Simulation summary

Eliashberg theory (on r2SCAN's linear response, with PBEsol's spin-orbit correction) predicts that A15 tungsten has a linear specific heat coefficient γel (r2SCAN, incl. any SOC correction) of 0.84 mJ/(mol K²), a superconducting transition temperature from anisotropic Eliashberg theory in r2SCAN, including any correction for spin-orbit coupling of 0.0 K, an electron-phonon coupling constant of 0.25, a r2SCAN superconducting transition temperature from isotropic Eliashberg theory including any spin-orbit correction of 0.0 K, a λ⟨ω²⟩ (r2SCAN, with any SOC correction) of 94 meV² and an ω_log (r2SCAN, with any SOC correction) of 18.0 meV. Experimentally, W (Im-3m) has an electron–phonon coupling constant of 0.28 (by McMillan's formula). Experimentally, W (bcc, Im-3m) has a Sommerfeld coefficient of 0.9 mJ/(mol K²).
PBEsol+DMFT gives Y4FeRuCo2 (space group Pm) (-0.75% biaxial strain parallel to (010)) a Sommerfeld coefficient of 53.512 mJ/(mol K²).
DFT (r2SCAN) gives La2Pd2Ga3 (space group C2/m) a hull distance of 83 meV per atom, a cohesive energy Ec of 4.30 eV per atom, a D(EF) of 0.48 per eV per atom, an unenhanced Sommerfeld coefficient γ of 7.98 mJ/(mol K²) and a ρ_calc of 7.98 g/cm^3.
r2SCAN+rVV10 gives ZrTi3Se8 (space group R-3m) a hull distance of 26 meV per atom, a cohesive energy Ec of 4.87 eV per atom, a D(EF) of 0.09 per eV per atom, an unenhanced Sommerfeld coefficient γ of 2.6 mJ/(mol K²) and a ρ_calc of 5.07 g/cm^3.
DFT (r2SCAN) predicts that Sc3AgC (space group Pm-3m) has a hull distance of 19 meV per atom, a cohesive energy Ec of 4.97 eV per atom, a D(EF) of 0.60 per eV per atom, an unenhanced Sommerfeld coefficient γ of 7.00 mJ/(mol K²) and a ρ_calc of 4.60 g/cm^3.
DFT (r2SCAN) gives Zr5Ge3 (space group P63/mcm) a CV,m at 50 K of 46.4 J/(mol K), a CV,m at 100 K of 123.2 J/(mol K), a CV,m at 200 K of 174.4 J/(mol K), a CV,m at 298 K of 188.0 J/(mol K), a CV,m at 600 K of 196.8 J/(mol K) and a CV,m at 1000 K of 198.4 J/(mol K).
DFT (r2SCAN) predicts that amorphous Ni54Ti27Hf19 (remark: a learned potential made the glass) has a S_vib at T = 300 K of 4.07 k_B per atom and a ZPE of 31.3 meV per atom.
PBEsol+DMFT predicts that HfRuVN3 (space group Imm2) has a Sommerfeld coefficient of 7.092 mJ/(mol K²).
DFT (r2SCAN) gives Mn5Se8 (space group P-3m1) a hull distance of 25 meV per atom, a cohesive energy Ec of 3.53 eV per atom, a D(EF) of 0.33 per eV per atom, an unenhanced Sommerfeld coefficient γ of 10.1 mJ/(mol K²) and a ρ_calc of 5.34 g/cm^3.
r2SCAN+rVV10 predicts that BaBi2 (space group P21/m) has a hull distance of 0.0 meV per atom, a cohesive energy Ec of 3.26 eV per atom, a D(EF) of 0.12 per eV per atom, an unenhanced Sommerfeld coefficient γ of 0.84 mJ/(mol K²), a ρ_calc of 8.22 g/cm^3 and a formation enthalpy with spin-orbit coupling of -0.823 eV per atom.
DFT (r2SCAN) gives Y2Pt5Cu5 (space group Pmmm) a hull distance of 36 meV per atom, a cohesive energy Ec of 5.30 eV per atom, a D(EF) of 0.39 per eV per atom, an unenhanced Sommerfeld coefficient γ of 11.0 mJ/(mol K²), a ρ_calc of 12.52 g/cm^3 and a formation enthalpy with spin-orbit coupling of -0.615 eV per atom.
PBEsol+DMFT gives CoPtNi3 (space group I4mm) a Sommerfeld coefficient of 82.80 mJ/(mol K²).
r2SCAN+rVV10 predicts that Ge28Se62S10 glass (at.%) (remark: a learned potential made the glass) has a S_vib at T = 300 K of 4.67 k_B per atom and a ZPE of 30.6 meV per atom.
DFT (r2SCAN) predicts that FePd5Cu4 (space group P4/mmm) has a hull distance of 14 meV per atom, a cohesive energy Ec of 4.22 eV per atom, a D(EF) of 0.36 per eV per atom, an unenhanced Sommerfeld coefficient γ of 8.6 mJ/(mol K²) and a ρ_calc of 10.47 g/cm^3.
PBEsol+DMFT gives Z phase (NbCrN) (under uniaxial strain of +0.5% in the [110] direction) a Sommerfeld coefficient of 3.129 mJ/(mol K²).
PBEsol+DMFT predicts that SrRu2O6 (space group P-31m) has a Sommerfeld coefficient of 9.360 mJ/(mol K²).